Formula	Symmetry	Case	Functional	Result
CsCl-type YbPd	-	-	PBEsol, quasi-harmonic to first order, at constant pressure, with the electrons' part, if any	constant-pressure heat capacity at 300 K calculated with PBEsol 53.0 J/(mol K)
Hf2TaC2N	P-3m1	-	DFT (PBEsol)	S(298.15 K) 122.16 J/(mol K)
KCo2S2	I4/mmm	double counting: fixed, kelvin: 600	PBEsol+DMFT at 600 K with a fixed double counting	percentage of magnetic-ion-derived states at the poorer edge of the DMFT gap Eg, reported as 0 if Eg is zero or set by a wide band 0.0 %; electronic heat capacity coefficient by DMFT 74.5 mJ/(mol K²)
Zn2AlSbN4	Pc	element: Sb	a learned potential, harmonic, at constant volume, on a structure that the potential relaxed and DFT didn't	harmonic phonon heat capacity at 298 K calculated with a machine-learned potential 140.8 J/(mol K)
ZnGaAl2Sb4	I-42m	-	PBEsol, quasi-harmonic to first order, at constant pressure, with the electrons' part, if any	constant-pressure heat capacity at 300 K calculated with PBEsol 190.4 J/(mol K)
CaCd2Ge2	I4/mmm	element: Ca	PET-MAD, harmonic, at constant volume, on a structure that the potential relaxed and DFT didn't	harmonic phonon heat capacity at 298 K calculated with a machine-learned potential 121.0 J/(mol K)
GaBP2	P3m1	-	PET-OMAD-S (machine-learned potential)	lowest optical phonon frequency at Γ (imaginary shown as negative) 110.0 cm^-1; average linear CTE at 300 K 2.175 10⁻⁶/K; α⊥c(300 K) -1.038 10⁻⁶/K; CTE ∥ c at 300 K 8.601 10⁻⁶/K; macroscopic Grüneisen parameter at 300 K 0.334; isobaric heat capacity at 300 K 77.40 J/(mol K)
BaSb2	P2_1/m	-	r2SCAN+rVV10, harmonic, at constant volume	harmonic heat capacity CV at 298 K (r2SCAN) 73.5 J/(mol K)